| compound | symmetry | theory | remark | result |
|---|---|---|---|---|
| MnNi5 | P-62m | PBEsol+SOC | - | total magnetic moment per formula unit 5.75 μB |
| KY2BiS6 | Cm | HSE06+D3 | - | net magnetic moment 0.00 μB/formula unit |
| Li₆Nb₅WOF₃₅ | P1 | r2SCAN+rVV10 | - | magnetic moment per formula unit 0.00 μB |
| LiCuMnO₃ | C2/m | r2SCAN | - | total spin moment per formula unit 0.01 μB |
| Li₂CdS₂ | P3̄m1 | r2SCAN+rVV10 | - | net magnetic moment 0.00 μB/formula unit |
| EuB₂ | I4/mmm | PBEsol+U | not the ground state | magnetic moment per formula unit 6.68 μB |
| ytterbium oxybromide | P4/nmm | r2SCAN+rVV10 | - | total magnetic moment 1.00 μB per formula unit |
| YThN2 | I41/amd | r2SCAN | - | net magnetic moment 0.00 μB per formula unit |